Computed values

compound & symmetry & theory & result \\
\hline
BaSm5Al3Si9ON20 & P1 & DFT-r2SCAN & unit cell volume 481.6 Å³; number of formula units Z 1 \\
Cu$_{2}$PbPAs & P4mm, No. 99 & PET-OMat-S (machine-learned potential) & unit cell volume 106.0 Å³; number of atoms in the cell 5 \\
KGaTe2 & I-42d & r2SCAN+rVV10 & unit cell volume (16 atoms) 561.9 Å³ \\
InGa$_{3}$PSb$_{3}$ & P3m1, No. 156 & r2SCAN-L & unit cell volume 226.6 Å³; number of formula units Z 1 \\